Be<sub>2</sub>Zn<sub>3</sub>CdSeS<sub>3</sub>Te<sub>2</sub> (P1, #1) | r²SCAN+SOC | cell volume V 261.7 Å³ | number of formula units Z 1 | volume per atom 21.81 Å³
Sc3As2Bi (P63/mmc) | DFT-r2SCAN | unit cell volume 271.5 Å³ | number of formula units Z 2
MgZrCuZn (F-43m, #216) | vdW-DF3-opt1 | unit cell volume (16 atoms) 260.6 Å³ | volume per atom 16.29 Å³
ZrO2 (P42/nmc) | WC | unit-cell volume (6 atoms) 66.90 Å³
Nb<sub>2</sub>O<sub>5</sub> (Pbam, #55) | DFT-PBE | unit-cell volume (14 atoms) 248.4 Å³
InAl<sub>5</sub>As<sub>3</sub>Bi<sub>3</sub> (P3m1, #156) | DFT-r2SCAN | cell volume 339.1 Å³ | number of atoms in the cell 12
NbW2B (Cmcm) | DFT-r2SCAN | volume of the conventional unit cell 218.6 Å³ | number of atoms in the cell 16 | volume per atom 13.66 Å³
Sr<sub>2</sub>CuH<sub>5</sub> (Ama2, #40) | r²SCAN+rVV10 | unit cell volume 432.0 Å³ | number of atoms in the cell 32
C1b MnPtSb | DFT-PBEsol | cell volume 231.5 Å³ | number of atoms in the cell 12
RbBi<sub>2</sub>F<sub>7</sub> (Cmm2, #35) | PBE0 | volume of the unit cell 374.0 Å³ | number of atoms in the cell 20
Cu2 Hg1 S1 Se3 Sn1 (Cm) | HISS+SOC | unit cell volume (Z = 2) 377.6 Å³ | volume per atom 23.60 Å³
Ta<sub>2</sub>V<sub>3</sub> (Fmmm, #69) | r²SCAN+SOC | unit cell volume 305.1 Å³ | number of formula units Z 4
NHCl<sub>4</sub> (P-1, #2) | r²SCAN+D3 | unit cell volume 267.7 Å³ | number of formula units Z 2 | volume per atom 22.31 Å³
Sn<sub>5</sub>S<sub>7</sub> (P-3m1, #164) | r²SCAN+rVV10 | volume of the conventional unit cell 278.6 Å³ | number of atoms in the cell 12
Ir2Sn3Ge (R3m) | DFT-r2SCAN | cell volume (hexagonal axes) 369.7 Å³ | number of atoms in the cell 18
K<sub>2</sub>Pd<sub>7</sub>Sb<sub>2</sub> (P321, #150) | r²SCAN+rVV10 | volume of the conventional unit cell (Z = 1) 286.3 Å³
Cs<sub>2</sub>NaIrCl<sub>6</sub> (P-3m1, #164) | DFT-r2SCAN | unit cell volume 298.1 Å³ | number of formula units Z 1
KAu<sub>2</sub>BN<sub>2</sub> (I4/mmm, #139) | PET-OMAD-S (machine-learned potential) | unit cell volume 178.3 Å³ | number of formula units Z 2 | volume per atom 14.85 Å³
Ba<sub>4</sub>SiAs<sub>4</sub> (P-43n, #218) | r²SCAN+rVV10 | cell volume V 2366 Å³ | number of formula units Z 8 | volume per atom 32.86 Å³
Ti<sub>3</sub>SiSe<sub>8</sub> (C2/m, #12) | DFT-PBEsol | unit-cell volume (Z = 2) 493.8 Å³
Ca2BN2(N3) (R-3m) | DFT-r2SCAN | cell volume (hexagonal axes, Z = 3) 369.6 Å³
TiS<sub>2</sub> (P-3m1, #164) | DFT (LDA) | volume of the unit cell 51.68 Å³ | number of atoms in the cell 3
Cu<sub>3</sub>SbS<sub>4</sub> (P-43m, #215) | DFT-r2SCAN | cell volume (Z = 1) 155.0 Å³
gamma-Ni | vdW-DF-cx | unit cell volume 42.16 Å³ | number of atoms in the cell 4 | volume per atom 10.54 Å³
BaAu<sub>2</sub>P<sub>4</sub> (Fddd, #70) | DFT-PBEsol | unit cell volume (56 atoms) 1240 Å³
19H-SiC | MACE-MPA-0 (machine-learned potential) | volume of the conventional unit cell 401.8 Å³ | number of atoms in the cell 38 | volume per atom 10.57 Å³
Li<sub>2</sub>YPuS<sub>4</sub> (P2/m, #10) | DFT-r2SCAN | unit cell volume 167.8 Å³ | number of formula units Z 1
InN (P-6m2, #187) | MS-B86bl | volume of the conventional unit cell 26.66 Å³ | number of atoms in the cell 2
Rb<sub>3</sub>LaTe<sub>2</sub>O<sub>9</sub> (P6<sub>3</sub>/mmc, #194) | DFT-r2SCAN | unit cell volume 496.5 Å³ | number of atoms in the cell 30 | volume per atom 16.55 Å³
Nb<sub>5</sub>Al (Cmmm, #65) | DFT-PBEsol | cell volume (Z = 2) 206.4 Å³
Al<sub>4</sub>C<sub>2</sub>SSe (I-4, #82) | DFT-r2SCAN | unit-cell volume 252.6 Å³ | number of formula units Z 2
Sr<sub>6</sub>SnPbNF (F-43m, #216) | DFT-r2SCAN | cell volume V 1145 Å³ | number of atoms in the cell 40